Computed values

Compound, Functional, Remark, Vibrational entropy at 300 K [k_B per atom], Zero-point energy (ZPE) [meV/atom]
amorphous Ge38In12Te50, r2SCAN+rVV10, a learned potential made the glass, 5.56, 20.3
(HfO₂)₀.₅(MgO)₀.₅ glass, r2SCAN+rVV10, a learned potential made the glass, 2.26, 69.2
glassy Fe₇₆Y₈B₁₆, DFT-r2SCAN, a learned potential made the glass, 3.27, 44.6
(ZrO₂)₀.₆₄(HfO₂)₀.₃₆ glass, r2SCAN+rVV10, a learned potential made the glass, 2.32, 68.0
(TiO₂)₀.₄₉₄(La₂O₃)₀.₁₂₄(SiO₂)₀.₂₂₅(HfO₂)₀.₁₅₇ glass, r2SCAN+rVV10, a learned potential made the glass, 2.25, 75.6
amorphous Co65Fe23B6Zr6, DFT-r2SCAN, a learned potential made the glass, 3.48, 39.2
glassy W₅₀Ir₄₀Ta₁₀ (at.%), DFT-r2SCAN, a learned potential made the glass, 4.69, 24.7
As₄₂Te₃₉Se₁₉ glass, r2SCAN+rVV10, a learned potential made the glass, 5.42, 22.5